DFT results

C22H18CuN10O14S4 (P-1, #2) by r2SCAN+rVV10 -> site moments (Cu) 0.66 μB
iridium tetrafluoride (Fdd2, #43) by r2SCAN -> site moments (Ir) 0.45 μB
RbTlV2Cl8 (rubidium thallium vanadium chloride) (R-3, #148) by r2SCAN+U+rVV10 -> site moments (V) 1.66 μB
Ba4Y2Cu5PdO14 (Pmmm) by r2SCAN+U -> site moments (Pd) 0.39 μB
BaBiOsO6 (barium bismuth osmium oxide) (P312, #149) by r2SCAN -> site moments (Os) 0.53 μB
Fr2PuF6 (P-3m1) by r2SCAN -> site moments (Pu) 3.51 μB
KUS2 (potassium uranium sulfide) (R-3m, #166) by r2SCAN+rVV10 -> site moments (U) 2.52 μB
UNI (P4/nmm, #129) by r2SCAN+rVV10 -> site moments (U) 1.61 μB, site moments (N) -0.13 μB